actinium copper antimonide (Ac3Cu3Sb4) (I-43d); r²SCAN; cell volume V (Z = 4) 1047 Å³
scandium indium aluminum nitride (Sc2InAl2N5) (R3m); HSE06; cell volume V (hexagonal axes) 309.3 Å³; number of atoms in the cell 30
Ir-Au-Zn compound IrAu4Zn5 (P4/mmm); r²SCAN; cell volume V (Z = 1) 151.8 Å³
ScAsTe (P4/nmm); r2SCANh; cell volume V (6 atoms) 133.2 Å³